Simulation summary

1. Hf<sub>3</sub>Co<sub>2</sub>Rh in No. 123: DFT-r2SCAN energy above the convex hull 18 meV per atom, cohesive energy E<sub>c</sub> 6.24 eV per atom, electronic density of states at the Fermi level N(E<sub>F</sub>) 0.52 per eV per atom, γ<sub>bare</sub> 7.44 mJ/(mol K²), density 12.78 g/cc, E<sub>form</sub> (SOC) -0.580 eV per atom
2. Sc<sub>2</sub>Ir<sub>6</sub>C in No. 225: DFT-r2SCAN energy above the convex hull 0.0 meV per atom, cohesive energy E<sub>c</sub> 7.15 eV per atom, electronic density of states at the Fermi level N(E<sub>F</sub>) 0.32 per eV per atom, γ<sub>bare</sub> 6.75 mJ/(mol K²), density 16.39 g/cc, E<sub>form</sub> (SOC) -0.630 eV per atom